Crystal & Symmetry & Functional & Result & experiment \\
\hline
α-ThSi2-type LaSi2 & I41/amd & the RPA on formation and cohesion (on r2SCAN's orbitals) & formation energy from exact exchange plus RPA correlation (EXX+RPA) -0.61 eV/atom & formation enthalpy -183 kJ/mol (298 K) \\
Ca4TeSe3 & R-3m & the RPA on formation and cohesion (on r2SCAN's orbitals) & formation energy from exact exchange plus RPA correlation (EXX+RPA) -2.18 eV/atom; E$_{coh}$ (RPA) 4.12 eV/atom & - \\
C4 Ca1 Li2 & Pnma, #62 & the RPA on formation and cohesion (on r2SCAN's orbitals) & formation energy from exact exchange plus RPA correlation (EXX+RPA) -0.12 eV/atom; E$_{coh}$ (RPA) 4.81 eV/atom & - \\
Be2 C2 Si1 & P$\bar{4}$m2, #115 & the RPA on formation and cohesion (on r2SCAN's orbitals) & formation energy from exact exchange plus RPA correlation (EXX+RPA) -0.11 eV/atom; E$_{coh}$ (RPA) 5.13 eV/atom & - \\
O5 P1 Sb1 & C2/c, #15 & the RPA on formation and cohesion (on r2SCAN's orbitals) & formation energy from exact exchange plus RPA correlation (EXX+RPA) -1.91 eV/atom; E$_{coh}$ (RPA) 4.53 eV/atom & - \\